LuRbSe₂ (space group P6₃/mmc) by HSE -> theoretical band gap E_g 2.8 eV
chalcopyrite GaAlAs2 (space group I-42d) by HSE -> theoretical band gap E_g 2.1 eV
InY₂ (space group P6₃/mmc), +1.2% uniaxial strain parallel to [11̄00] by HSE -> theoretical band gap E_g 0.0 eV
C₁₄H₁₀FNO₂ (space group P2₁) by r2SCAN+rVV10 -> theoretical band gap E_g 2.8 eV
NiO₉Se₃ (space group Cc) by HSE -> theoretical band gap E_g 4.2 eV
Nb₂S₈SnTi (space group Cm), ultrathin sheet, 2-layer by HSE12 -> theoretical band gap E_g 0.0 eV
CuPbSe₃Tm (space group Pnma) by HSE (remark: 4f levels left out) -> theoretical band gap E_g 2.0 eV
Hf₃Pd₂Zn (space group P4mm) by r²SCAN -> theoretical band gap E_g 0.0 eV
GeLaZr (space group P4/nmm) by r²SCAN -> theoretical band gap E_g 0.0 eV
Mg3CdO4 (space group Pmm2) by r²SCAN -> theoretical band gap E_g 1.6 eV
SrZn (space group Cmcm) by SG4 -> theoretical band gap E_g 0.0 eV
WSi2C3 (space group P63mc) by HSE -> theoretical band gap E_g 0.0 eV